Calculated properties

According to PET-OMat-S+D3(BJ) (machine-learned potential), C4H10N2S4 (space group P21/c) has a cell volume of 468.5 Å³ and a number of atoms in the cell of 40.
According to HSE06, Li<sub>2</sub>PO<sub>3</sub>F (space group Pnma) has a unit cell volume (28 atoms) of 307.7 Å³.
According to r2SCAN+rVV10, the Ir-Ni-Cu-Al compound IrNiCu<sub>3</sub>Al<sub>5</sub> (space group P4mm) has a unit cell volume (10 atoms) of 126.9 Å³.
At the PBEsol level, potassium barium bismuth oxide (KBa<sub>2</sub>Bi<sub>3</sub>O<sub>9</sub>) (space group P-3m1) shows a unit cell volume (15 atoms) of 238.8 Å³.
According to r2SCAN+rVV10, BiK<sub>3</sub>P<sub>2</sub>S<sub>8</sub> (space group P2<sub>1</sub>2<sub>1</sub>2<sub>1</sub>) has a unit-cell volume of 1443 Å³, a number of formula units Z of 4 and a volume per atom of 25.76 Å³.
At the LAK level, tantalum titanium nickel silicide (TaTi<sub>2</sub>Ni<sub>2</sub>Si<sub>3</sub>) (space group Pm) shows a conventional cell volume of 114.7 Å³, a number of formula units Z of 1 and a volume per atom of 14.34 Å³.
At the r2SCAN level, MnCa<sub>48</sub>Ge<sub>7</sub>O<sub>64</sub> (space group Fm-3m) shows a cell volume of 6638 Å³ and a number of atoms in the cell of 480.
At the PBEsol level, GaAl2N3 (space group I-4m2) shows a unit cell volume (12 atoms) of 129.3 Å³.
At the LDA level, Cu2CdGeS4 (space group I-42m) shows a cell volume of 299.7 Å³ and a number of atoms in the cell of 16.
According to r2SCAN, scandium zirconium telluride (ScZr<sub>2</sub>Te) (space group I-4) has a volume of the unit cell of 736.0 Å³ and a number of formula units Z of 8.
At the r2SCAN+rVV10 level, KTi6Nb3Pb3Sn2 (space group I4mm) shows a volume of the unit cell of 669.3 Å³ and a number of formula units Z of 2.
According to r2SCAN+D4, C16H20B2N2 (space group P-1) has a conventional cell volume of 370.4 Å³ and a number of atoms in the cell of 40.
At the r2SCAN+D3(BJ) level, magnesium titanium oxide (MgTiO<sub>3</sub>) (space group P-1) shows a cell volume (Z = 2) of 139.6 Å³.
At the r2SCAN level, ordered IrGa<sub>0.25</sub>Al<sub>0.75</sub> (space group I4/mmm) shows a conventional cell volume of 216.2 Å³ and a number of atoms in the cell of 16.
According to r2SCAN+rVV10, cobalt nickel zinc nitride (Co<sub>2</sub>NiZnN) (space group P4/mmm) has a conventional cell volume of 51.56 Å³ and a number of formula units Z of 1.
At the r2SCAN+rVV10 level, OF<sub>8</sub>S (space group Cc) shows a unit cell volume of 520.0 Å³ and a number of atoms in the cell of 40.
At the r2SCAN+rVV10 level, gallium hafnium selenide (GaHfSe<sub>3</sub>) (space group C2/m) shows a volume of the unit cell of 516.6 Å³, a number of atoms in the cell of 20 and a volume per atom of 25.83 Å³.
According to r2SCAN, lithium gallium hydride (LiGaH<sub>3</sub>) (space group P2<sub>1</sub>/c) has a volume of the unit cell (Z = 4) of 234.6 Å³.
At the PBE level, NbAlMn2S6 (space group R3) shows a unit cell volume (hexagonal axes) of 543.8 Å³ and a number of atoms in the cell of 30.
At the HSE06+D3 level, Sb<sub>2</sub>SiSe<sub>5</sub> (space group P2<sub>1</sub>/c) shows a unit cell volume of 1685 Å³ and a number of formula units Z of 8.
According to HISS, Sc2Rh4Zn2B (space group I4/mmm) has a conventional cell volume of 253.7 Å³ and a number of atoms in the cell of 18.
At the r2SCAN+U level, Eu2YbWO6 (space group C2/m) shows a unit cell volume (Z = 2) of 273.8 Å³.
At the LC-ωPBE level, SrV2PdSe8 (space group P-3) shows a volume of the conventional unit cell of 289.2 Å³, a number of atoms in the cell of 12 and a volume per atom of 24.10 Å³.
At the vdW-DF-C09 level, lithium zinc tin sulfide (Li<sub>2</sub>ZnSnS<sub>4</sub>) (space group I-42m) shows a cell volume (Z = 2) of 337.9 Å³ and a volume per atom of 21.12 Å³.
According to MACE-MPA-0 (machine-learned potential), Ga<sub>3</sub>As<sub>2</sub>Sb (space group P3m1) has a cell volume of 154.2 Å³, a number of atoms in the cell of 6 and a volume per atom of 25.71 Å³.
According to r2SCAN, nickel iron vanadium oxide (NiFe<sub>2</sub>VO<sub>6</sub>) (space group R32) has a cell volume (hexagonal axes, Z = 6) of 588.0 Å³ and a volume per atom of 9.800 Å³.
According to r2SCAN, Gd3PuB24 (space group P4/mmm) has a conventional cell volume (Z = 1) of 276.4 Å³.
According to rev-vdW-DF2, Ga3AsSeS2 (space group Cm) has a unit cell volume (14 atoms) of 326.0 Å³ and a volume per atom of 23.29 Å³.
At the PET-MAD-S 1.6 (machine-learned potential) level, Ga<sub>2</sub>Al<sub>3</sub>N<sub>3</sub>As<sub>2</sub> (space group C2) shows a unit cell volume (20 atoms) of 294.4 Å³.
At the r2SCAN level, Mn3FeZnAl3 (space group P4mm) shows a volume of the conventional unit cell of 108.6 Å³, a number of atoms in the cell of 8 and a volume per atom of 13.57 Å³.
At the HSE06 level, hafnium rhodium indium silicide (HfRh<sub>4</sub>In<sub>2</sub>Si) (space group P4/mmm) shows a conventional cell volume (Z = 1) of 124.3 Å³ and a volume per atom of 15.53 Å³.
At the r2SCAN+rVV10 level, manganese gallium nitride (Mn<sub>3</sub>GaN) (space group Pm-3m) shows a conventional cell volume (5 atoms) of 61.20 Å³ and a volume per atom of 12.24 Å³.